1. AgGdMg2 (I4/mmm): r²SCAN polycrystalline transverse sound velocity 1.844 km s⁻¹, Debye temperature Θ_D from the average sound velocity 219.5 K
2. Hg2CdZnS4 (I-4): Stillinger-Weber (force field) polycrystalline transverse sound velocity 2.063 km s⁻¹, Debye temperature Θ_D from the average sound velocity 239.8 K
3. Se2O (C2): r2SCAN+D3(BJ) polycrystalline transverse sound velocity 1.757 km s⁻¹, Debye temperature Θ_D from the average sound velocity 213.5 K
4. Zn2Pt6VNb3 (I4mm): SevenNet-0 (machine-learned potential) polycrystalline transverse sound velocity 1.418 km s⁻¹, Debye temperature Θ_D from the average sound velocity 191.1 K
5. Ga2InAg3Pd3Pt3 (Cmm2): PET-MAD-S 1.6 (machine-learned potential) polycrystalline transverse sound velocity 1.871 km s⁻¹, Debye temperature Θ_D from the average sound velocity 249.1 K
6. Ta3W (Immm): r²SCAN polycrystalline transverse sound velocity 2.197 km s⁻¹, Debye temperature Θ_D from the average sound velocity 283.1 K
7. PtPdTi6 (Pm-3): HISS polycrystalline transverse sound velocity 2.410 km s⁻¹, Debye temperature Θ_D from the average sound velocity 323.1 K
8. Hg2Mg2S2SeTe (Cm): SG4 polycrystalline transverse sound velocity 1.549 km s⁻¹, Debye temperature Θ_D from the average sound velocity 173.3 K
9. ZnAgKS2 (P2/c): PBEsol (remark: doubtful: it relaxed to a cell whose proportions differ from the given one's by over 8%) polycrystalline transverse sound velocity 1.161 km s⁻¹, Debye temperature Θ_D from the average sound velocity 136.4 K
10. In12PtPdCa2 (I4/mmm): PET-OMat-S (machine-learned potential) polycrystalline transverse sound velocity 1.484 km s⁻¹, Debye temperature Θ_D from the average sound velocity 166.8 K
11. Mg3CdTe4 (Pmm2): PBEsol polycrystalline transverse sound velocity 1.678 km s⁻¹, Debye temperature Θ_D from the average sound velocity 174.2 K
12. UCaSi4 (C2/c): SevenNet-0 (machine-learned potential) polycrystalline transverse sound velocity 2.136 km s⁻¹, Debye temperature Θ_D from the average sound velocity 267.4 K
13. TlPt3 (Pm-3m): PBEsol polycrystalline transverse sound velocity 1.722 km s⁻¹, Debye temperature Θ_D from the average sound velocity 227.5 K
14. Ga4AlInN6 (R3): r²SCAN polycrystalline transverse sound velocity 4.195 km s⁻¹, Debye temperature Θ_D from the average sound velocity 609.0 K
15. Li2HgSnSeTe3 (Cm): PBEsol polycrystalline transverse sound velocity 1.370 km s⁻¹, Debye temperature Θ_D from the average sound velocity 147.1 K
16. IrNi3Mo2Hg2 (I4mm): PET-OMat-S (machine-learned potential) polycrystalline transverse sound velocity 2.125 km s⁻¹, Debye temperature Θ_D from the average sound velocity 288.2 K